At the r2SCAN+U+rVV10 level, TlMgMnCl5 [C2/c] shows an occupied Cl 3p band center relative to the valence band maximum of -2.02 eV.
According to r2SCAN, a neutral In vacancy in delafossite CuInO2 [R-3m] (In-rich) has an unrelaxed E_form of 7.53 eV.